{"formula": "LiMn5N4", "sg": "P-42m", "xc": "r2SCAN meta-GGA", "volume of the unit cell (Z = 1) [Å³]": 118.4, "volume per atom [Å³]": 11.84}
{"formula": "C2 Hf1 Y1", "sg": "R-3m", "xc": "DFT (PBEsol)", "conventional cell volume (hexagonal axes, 12 atoms) [Å³]": 166.1}
{"formula": "CsCl-type LiHg", "sg": "Pm-3m", "xc": "r2SCAN+rVV10", "unit-cell volume (Z = 1) [Å³]": 34.90}
{"formula": "Ge1 Os1", "sg": "P213", "xc": "DFT (PBEsol)", "unit-cell volume [Å³]": 116.3, "number of formula units Z": 4}
{"formula": "As2 Rb1 Ta1", "sg": "R-3m", "xc": "r2SCAN meta-GGA", "unit cell volume (hexagonal axes, 12 atoms) [Å³]": 297.6, "volume per atom [Å³]": 24.80}
{"formula": "Al1 Au2 Hg1 Sc4", "sg": "C2/m", "xc": "HSE06 hybrid DFT", "volume of the unit cell [Å³]": 321.4, "number of atoms in the cell": 16}
{"formula": "Al5 Rh2 Ti1", "sg": "P2/m", "xc": "DFT (PBEsol)", "cell volume V [Å³]": 116.3, "number of formula units Z": 1}
{"formula": "Ba1 O6 Sr1 Te1 Zn1", "sg": "F-43m", "xc": "r2SCAN+rVV10", "conventional cell volume (Z = 4) [Å³]": 516.4, "volume per atom [Å³]": 12.91}
{"formula": "Ir2 Ti1 W1", "sg": "P4/mmm", "xc": "PET-MAD-S 1.6 (machine-learned potential)", "conventional cell volume [Å³]": 59.93, "number of atoms in the cell": 4, "volume per atom [Å³]": 14.98}
{"formula": "ordered Sc0.5In0.5N", "sg": "P-4m2", "xc": "DFT-LDA", "cell volume V [Å³]": 58.29, "number of atoms in the cell": 4}
{"formula": "Cu4 Ge2 Y1", "sg": "P42/mnm", "xc": "r2SCAN meta-GGA", "unit cell volume (14 atoms) [Å³]": 211.1}
{"formula": "scandia", "sg": "Pna21", "xc": "DFT (PBEsol)", "unit cell volume [Å³]": 486.0, "number of formula units Z": 8, "volume per atom [Å³]": 12.15}
{"formula": "GdHBr", "sg": "R3m", "xc": "r2SCAN+rVV10", "cell volume (hexagonal axes, Z = 3) [Å³]": 183.1, "volume per atom [Å³]": 20.34}
{"formula": "Mg2Zn3O5", "sg": "Cm", "xc": "HSE06 hybrid DFT", "cell volume [Å³]": 237.7, "number of formula units Z": 2}
{"formula": "TiW5", "sg": "P-3m1", "xc": "EAM (force field)", "cell volume V (6 atoms) [Å³]": 97.07}
{"formula": "AgMo2SbO8", "sg": "C2/m", "xc": "r2SCAN+rVV10", "conventional cell volume [Å³]": 624.0, "number of formula units Z": 4, "volume per atom [Å³]": 13.00}
{"formula": "Cu11 Rh1", "sg": "C2/m", "xc": "optPBE-vdW", "cell volume V [Å³]": 296.8, "number of formula units Z": 2}
{"formula": "Ge1 Si3", "sg": "P3m1", "xc": "GFN1-xTB (tight binding)", "volume of the unit cell [Å³]": 270.8, "number of formula units Z": 3}
{"formula": "Al1 In1 Mn6", "sg": "Pm-3", "xc": "SevenNet-l3i5 (machine-learned potential)", "volume of the unit cell [Å³]": 100.1, "number of formula units Z": 1}
{"formula": "ZnGeS2", "sg": "R3m", "xc": "r2SCAN+rVV10", "unit cell volume (hexagonal axes, 12 atoms) [Å³]": 249.8}
{"formula": "O6 Pb1 Sn2 Sr1", "sg": "Fm-3m", "xc": "r2SCAN meta-GGA", "unit cell volume [Å³]": 538.5, "number of formula units Z": 4}
{"formula": "As2 Cl2 Ta1 W1", "sg": "P-6m2", "xc": "optB88-vdW", "unit-cell volume [Å³]": 117.3, "number of atoms in the cell": 6}
{"formula": "La2 O1 S2", "sg": "P4/nmm", "xc": "rVV10", "cell volume V (Z = 2) [Å³]": 245.6, "volume per atom [Å³]": 24.56}
{"formula": "Ba2SiO3(CO3)", "sg": "P1", "xc": "r2SCAN meta-GGA", "unit cell volume [Å³]": 320.4, "number of formula units Z": 2}
{"formula": "C3 Ca2 Hg1 N6", "sg": "C2/m", "xc": "PET-OMAD-S (machine-learned potential)", "cell volume V (24 atoms) [Å³]": 337.7}
{"formula": "Ti2MoCo", "sg": "Fm-3m", "xc": "r2SCAN meta-GGA", "unit cell volume (16 atoms) [Å³]": 227.4}
{"formula": "ordered HgGa2Ge0.5Si0.5P4", "sg": "P-42m", "xc": "HSE06 hybrid DFT", "volume of the conventional unit cell (16 atoms) [Å³]": 337.3, "volume per atom [Å³]": 21.08}
{"formula": "Ir2 Ni1", "sg": "Pnma", "xc": "HSE06 hybrid DFT", "conventional cell volume [Å³]": 159.2, "number of atoms in the cell": 12}
{"formula": "Al2 Ga1 P2 Sb1", "sg": "P3m1", "xc": "r2SCAN+rVV10", "conventional cell volume (6 atoms) [Å³]": 138.1}
{"formula": "C6Cl2N4S2", "sg": "P21/c", "xc": "rVV10", "volume of the conventional unit cell [Å³]": 423.3, "number of atoms in the cell": 28}
{"formula": "Ca1 Li1 N1", "sg": "F-43m", "xc": "r2SCANh", "unit-cell volume [Å³]": 166.8, "number of atoms in the cell": 12, "volume per atom [Å³]": 13.90}
{"formula": "CuCo2BiO4", "sg": "C2/m", "xc": "MACE-MPA-0 (machine-learned potential)", "cell volume [Å³]": 194.8, "number of formula units Z": 2}